First-principles data

| compound | symmetry | theory | result |
|---|---|---|---|
| Rb2K2CdP2 | R-3m | r²SCAN | unit cell volume (hexagonal axes, Z = 3) 805.1 Å³ |
| orthorhombic TlCuHfS3 | Cmcm | r2SCAN+rVV10 | cell volume (Z = 4) 501.8 Å³ |
| monoclinic MnPdNi10 | C2/m | r²SCAN | volume of the unit cell 268.4 Å³; number of formula units Z 2; volume per atom 11.18 Å³ |
| orthorhombic GeRu2O6 | Immm | r²SCAN | cell volume 163.6 Å³; number of atoms in the cell 18 |
| trigonal AlB2As3 | P3m1 | rVV10 | conventional cell volume (12 atoms) 215.0 Å³; volume per atom 17.91 Å³ |
| tetragonal Li2MgGeS4 | I-4 | r²SCAN | unit cell volume 334.6 Å³; number of atoms in the cell 16; volume per atom 20.91 Å³ |
| monoclinic Sr2Ag2NpS5 | C2/m | r²SCAN | cell volume V (Z = 2) 474.0 Å³ |
| TiCoAs | Pnma | r2SCAN+rVV10 | unit cell volume 158.1 Å³; number of formula units Z 4; volume per atom 13.18 Å³ |
| monoclinic Ag2ZnSiS2TeSe | Cm | r²SCAN | conventional cell volume 378.9 Å³; number of atoms in the cell 16; volume per atom 23.68 Å³ |
| TaS | P-6m2 | r2SCAN-L | cell volume V 30.99 Å³; number of atoms in the cell 2; volume per atom 15.49 Å³ |
| tetragonal CaRu2P2 | I4/mmm | GGA-PBEsol | conventional cell volume (Z = 2) 156.7 Å³ |
| InGa4As5 | I-4 | PET-OMat-S+D3(BJ) (machine-learned potential) | unit cell volume (20 atoms) 479.7 Å³ |
| orthorhombic Ti2N2O | Cmc21 | RPBE | unit cell volume (20 atoms) 341.7 Å³ |
| hexagonal NaLiGe2N2 | P63/mmc | r2SCAN+rVV10 | cell volume 156.2 Å³; number of formula units Z 2 |
| rock-salt NbC | - | GGA-PBE | unit-cell volume 89.79 Å³; number of atoms in the cell 8 |
| hexagonal ScCd2 | P6/mmm | PET-OMAD-S (machine-learned potential) | unit cell volume 62.68 Å³; number of atoms in the cell 3 |
| orthorhombic FeSb2 | Pnnm | CHGNet 0.3.0 (machine-learned potential) | volume of the unit cell 121.5 Å³; number of formula units Z 2 |
| CuAu-I ordered InGaAs2 | P-4m2 | GGA-PBEsol | unit cell volume 101.5 Å³; number of formula units Z 1 |
| tetragonal NaSbTe2 | P4mm | BEEF-vdW | volume of the conventional unit cell (4 atoms) 134.3 Å³ |
| trigonal BaAg2Te2 | P-3m1 | r2SCAN+rVV10 | unit-cell volume (5 atoms) 153.8 Å³ |
| cubic K2AgSbF6 | Fm-3m | GGA-PBEsol | unit cell volume 744.4 Å³; number of formula units Z 4 |
| orthorhombic BiRu2O7 | I212121 | r²SCAN | volume of the unit cell (Z = 4) 528.4 Å³ |
| cubic Nb3Sb | Pm-3n | r²SCAN | unit-cell volume (Z = 2) 147.3 Å³ |
| hexagonal WTiRh6 | P-6m2 | r²SCAN | unit cell volume (8 atoms) 111.9 Å³; volume per atom 13.98 Å³ |
| tetragonal Rb2In3 | I4/mmm | HSE | cell volume V 772.8 Å³; number of formula units Z 4 |
| tetragonal ScPt2Si2 | P4/nmm | PET-OMat-S (machine-learned potential) | volume of the conventional unit cell 164.5 Å³; number of atoms in the cell 10 |
| trigonal Li3LaSb2 | P-3m1 | GGA-PBEsol | cell volume V 134.0 Å³; number of formula units Z 1; volume per atom 22.34 Å³ |
| monoclinic Ge3Si3N8 | Pm | MACE-MPA-0 (machine-learned potential) | unit cell volume 162.3 Å³; number of formula units Z 1 |
| hexagonal Na3As | P63/mmc | DFT-LDA | cell volume 187.2 Å³; number of atoms in the cell 8 |
| monoclinic CaTi2WO8 | C2/m | r²SCAN | unit cell volume 289.0 Å³; number of formula units Z 2; volume per atom 12.04 Å³ |
| cubic ordered Ta0.25Nb0.75CoGe | P-43m | GGA-PBEsol | unit cell volume 179.5 Å³; number of atoms in the cell 12 |
| monoclinic Ta10BiSb | C2/m | GGA-PBEsol | unit-cell volume (24 atoms) 439.6 Å³; volume per atom 18.32 Å³ |